Simulation summary

Crystal, Space group, Functional, Result
Cu2O7V2, C2/m, r2SCAN+U, nearest neighbours (V–O) 1.67 Å; nearest neighbours (Cu–O) 1.91 Å
Br7Fe2H2, P1, r2SCAN+U+rVV10, nearest neighbours (H–Br) 1.51 Å; nearest neighbours (Fe–Br) 2.29 Å
AmNaSe2, R-3m, r2SCAN+rVV10, nearest neighbours (Am–Se) 2.91 Å; nearest neighbours (Na–Se) 3.03 Å
Na2LaYS4, P2/m, r2SCAN, nearest neighbours (Y–S) 2.76 Å; nearest neighbours (La–S) 2.87 Å; nearest neighbours (Na–S) 2.91 Å
Sc5Mg2Pt2In, P4/mbm, r2SCAN, nearest neighbours (Sc–Pt) 2.64 Å; nearest neighbours (Sc–In) 3.03 Å; nearest neighbours (Mg–Pt) 3.19 Å
Rh2FeGa, P4/mmm, r2SCAN, nearest neighbours (Rh–Ga) 2.59 Å; nearest neighbours (Rh–Fe) 2.60 Å
Cs2KTe3, Cmcm, r2SCAN+rVV10, nearest neighbours (Te–Te) 3.03 Å; nearest neighbours (K–Te) 3.49 Å; nearest neighbours (Cs–Te) 3.71 Å
FrLaNb2O7, P4/mmm, r2SCAN, nearest neighbours (Nb–O) 1.77 Å; nearest neighbours (La–O) 2.69 Å; nearest neighbours (Fr–O) 3.25 Å
Ba2PaNpO6, Fm-3m, r2SCAN, nearest neighbours (Np–O) 2.23 Å; nearest neighbours (Pa–O) 2.23 Å; nearest neighbours (Ba–O) 3.15 Å
Ti13Ni2, P-1, r2SCAN, nearest neighbours (Ti–Ni) 2.45 Å; nearest neighbours (Ti–Ti) 2.70 Å
La2CePt3Sn3, Amm2, r2SCAN, nearest neighbours (Pt–Sn) 2.82 Å; nearest neighbours (Ce–Pt) 3.09 Å; nearest neighbours (La–Pt) 3.13 Å
β-Li2O3Ti, -, r2SCAN, nearest neighbours (Ti–O) 1.95 Å; nearest neighbours (Li–O) 2.03 Å
Ag2Cl8RbRe, P-1, r2SCAN+rVV10, nearest neighbours (Re–Cl) 2.33 Å; nearest neighbours (Ag–Cl) 2.50 Å; nearest neighbours (Rb–Cl) 3.25 Å
La4ScAg3, Pmmm, r2SCAN, nearest neighbours (La–Ag) 3.22 Å; nearest neighbours (La–Sc) 3.32 Å
AgHoSe2, I41md, r2SCAN, nearest neighbours (Ho–Se) 2.82 Å; nearest neighbours (Ag–Se) 2.83 Å
Al5Ir6Mg, Immm, r2SCAN, nearest neighbours (Ir–Al) 2.58 Å; nearest neighbours (Mg–Ir) 2.62 Å